Cd4SeS3 (R3m) / r²SCAN+rVV10 / isochoric heat capacity (50 K) 74.4 J/(mol K) / isochoric heat capacity (100 K) 128.0 J/(mol K) / isochoric heat capacity (200 K) 173.6 J/(mol K) / isochoric heat capacity (298 K) 186.4 J/(mol K) / isochoric heat capacity (600 K) 196.0 J/(mol K) / isochoric heat capacity (1000 K) 198.4 J/(mol K)
La4Si2O7S3 (I41/amd) / r²SCAN / isochoric heat capacity (50 K) 66 J/(mol K) / isochoric heat capacity (100 K) 160 J/(mol K) / isochoric heat capacity (200 K) 259 J/(mol K) / isochoric heat capacity (298 K) 309 J/(mol K) / isochoric heat capacity (600 K) 368 J/(mol K) / isochoric heat capacity (1000 K) 387 J/(mol K)
NiBSe3 (C2/m) / r²SCAN+rVV10 / isochoric heat capacity (50 K) 22.0 J/(mol K) / isochoric heat capacity (100 K) 58.0 J/(mol K) / isochoric heat capacity (200 K) 91.5 J/(mol K) / isochoric heat capacity (298 K) 105.5 J/(mol K) / isochoric heat capacity (600 K) 118.5 J/(mol K) / isochoric heat capacity (1000 K) 122.5 J/(mol K)
NiGa2TeO6 (C2/c) / r²SCAN+U / isochoric heat capacity (50 K) 28 J/(mol K) / isochoric heat capacity (100 K) 80 J/(mol K) / isochoric heat capacity (200 K) 151 J/(mol K) / isochoric heat capacity (298 K) 190 J/(mol K) / isochoric heat capacity (600 K) 231 J/(mol K) / isochoric heat capacity (1000 K) 242 J/(mol K)
HfPd5Si (P4/mmm) / r²SCAN / isochoric heat capacity (50 K) 48.3 J/(mol K) / isochoric heat capacity (100 K) 110.6 J/(mol K) / isochoric heat capacity (200 K) 152.6 J/(mol K) / isochoric heat capacity (298 K) 163.8 J/(mol K) / isochoric heat capacity (600 K) 171.5 J/(mol K) / isochoric heat capacity (1000 K) 173.6 J/(mol K)
Ag2CdSnS4 (Pm) / r²SCAN+rVV10 / isochoric heat capacity (50 K) 79.2 J/(mol K) / isochoric heat capacity (100 K) 126.4 J/(mol K) / isochoric heat capacity (200 K) 171.2 J/(mol K) / isochoric heat capacity (298 K) 185.6 J/(mol K) / isochoric heat capacity (600 K) 196.0 J/(mol K) / isochoric heat capacity (1000 K) 198.4 J/(mol K)
Y2ZnS4 thiospinel / r²SCAN / isochoric heat capacity (50 K) 39.2 J/(mol K) / isochoric heat capacity (100 K) 96.6 J/(mol K) / isochoric heat capacity (200 K) 146.3 J/(mol K) / isochoric heat capacity (298 K) 161.0 J/(mol K) / isochoric heat capacity (600 K) 170.8 J/(mol K) / isochoric heat capacity (1000 K) 173.6 J/(mol K)
SnSeS (C2/m) / r²SCAN+rVV10 / isochoric heat capacity (50 K) 21.3 J/(mol K) / isochoric heat capacity (100 K) 45.9 J/(mol K) / isochoric heat capacity (200 K) 64.8 J/(mol K) / isochoric heat capacity (298 K) 69.9 J/(mol K) / isochoric heat capacity (600 K) 73.5 J/(mol K) / isochoric heat capacity (1000 K) 74.4 J/(mol K)
LiInO2 (I41/amd) / r²SCAN / isochoric heat capacity (50 K) 11.6 J/(mol K) / isochoric heat capacity (100 K) 34.8 J/(mol K) / isochoric heat capacity (200 K) 66.4 J/(mol K) / isochoric heat capacity (298 K) 81.2 J/(mol K) / isochoric heat capacity (600 K) 94.4 J/(mol K) / isochoric heat capacity (1000 K) 97.6 J/(mol K)
La4Cu6MnS10 (P-1) / r²SCAN / isochoric heat capacity (50 K) 166 J/(mol K) / isochoric heat capacity (100 K) 330 J/(mol K) / isochoric heat capacity (200 K) 454 J/(mol K) / isochoric heat capacity (298 K) 489 J/(mol K) / isochoric heat capacity (600 K) 514 J/(mol K) / isochoric heat capacity (1000 K) 521 J/(mol K)
Y2SnTe4 (C2/m) / r²SCAN+rVV10 / isochoric heat capacity (50 K) 95.2 J/(mol K) / isochoric heat capacity (100 K) 144.9 J/(mol K) / isochoric heat capacity (200 K) 165.9 J/(mol K) / isochoric heat capacity (298 K) 170.8 J/(mol K) / isochoric heat capacity (600 K) 173.6 J/(mol K) / isochoric heat capacity (1000 K) 174.3 J/(mol K)
BaRh2 (Fd-3m) / r²SCAN / isochoric heat capacity (50 K) 40.5 J/(mol K) / isochoric heat capacity (100 K) 62.7 J/(mol K) / isochoric heat capacity (200 K) 71.4 J/(mol K) / isochoric heat capacity (298 K) 73.2 J/(mol K) / isochoric heat capacity (600 K) 74.4 J/(mol K) / isochoric heat capacity (1000 K) 74.7 J/(mol K)